With r2SCAN meta-GGA, we obtain for VCr2 (C2/m) a lowest zone-center optical phonon frequency (negative if imaginary) of 231.9 cm^-1. Calculations on MnPdPtO6 (P-31c) with r2SCAN meta-GGA yield a bulk/shear modulus ratio of 1.90, a longitudinal sound velocity of 6.77 km/s, a S-wave velocity VS of 3.77 km/s, a Debye-averaged speed of sound of 4.19 km/s, a Debye temperature TD of 580 K and a minimum lattice contribution to the thermal conductivity of 1.7 W/m·K. With r2SCAN meta-GGA, we obtain for Ca2PI (R3m) an E_f of -1.6 eV atom⁻¹. With r2SCAN + spin-orbit coupling, we obtain for Hf3Co8Au (P3m1) a theoretical maximum energy product of 113 kJ/m³ and a magnetization due to electron spin of 0.75 T.